DFT results

Ge<sub>3</sub>Si<sub>9</sub>N<sub>16</sub> (No. 174) was studied in r²SCAN, where its unit cell volume equals 303.8 Å³ and its number of formula units Z equals 1. the Y-Zr-Cu compound Y<sub>2</sub>ZrCu<sub>6</sub> (No. 191) was studied in GGA-PBEsol, where its cell volume (9 atoms) equals 149.5 Å³.